Compound & Space group & System & Theory & Remark & Defect formation energy [eV] \\
\hline
TiZrI₄ & - & neutral I vacancy (V_I) (site 2 of 4) in a sheet, 36-atom cell, chemical potentials of the pure elements & PET-OMat-S+D3(BJ) (machine-learned potential) & - & 3.40 \\
tetragonal Zn₂GeSiP₄ & I4̄ & neutral Ge vacancy (V_Ge), Ge-rich & DFT (r2SCAN) & ends as P on Ge's site beside a vacancy of P & 2.82 \\
Na3MoO3F3 & R3 & neutral He interstitial, 30-atom cell, from the pure elements & DFT (r2SCAN) & - & 0.38 \\
orthorhombic InCa₂ & Pnma & neutral In vacancy (V_In), In-rich & DFT (r2SCAN) & - & 1.71 \\
rhombohedral HfLi₂TeO₆ & R3 & neutral O vacancy (V_O) (4-fold site), 70-atom cell, chemical potentials of the pure elements & r2SCAN+D3(BJ) & doubtful: the cell isn't fully relaxed & 3.35 \\
LaIrGe & P63/mmc & neutral Ge vacancy, 24-atom cell, from the pure elements & DFT (r2SCAN) & - & 2.60 \\
CaAg & Cmcm & neutral Ca vacancy, Ca-rich & DFT (r2SCAN) & - & 2.01 \\
Heusler InNi₂Mg & - & neutral Mg vacancy (V_Mg), Mg-rich & DFT (r2SCAN) & ends as Ni on Mg's site beside a vacancy of Ni & 1.00 \\
tetragonal SnZn₄Au₃Ca₂ & P4̄m2 & neutral B interstitial (Bᵢ), 30-atom cell, chemical potentials of the pure elements & r2SCAN+rVV10 & - & 2.17 \\
rhombohedral Fe₆ZrGe₄ & R3̄m & neutral Zr vacancy (V_Zr), Zr-rich & DFT (r2SCAN) & - & 2.41 \\
Ca4Mg3 & R-3 & neutral Ca-on-Mg antisite, 28-atom cell, Ca-rich & DFT (LDA) & doubtful: it includes the strain energy of another functional's geometry & 0.09 \\
tetragonal Ga₄Pd₃IrLa₂ & P4̄m2 & neutral Pd-on-La antisite (Pd_La), 30-atom cell, chemical potentials of the pure elements & DFT (r2SCAN) & - & 2.99 \\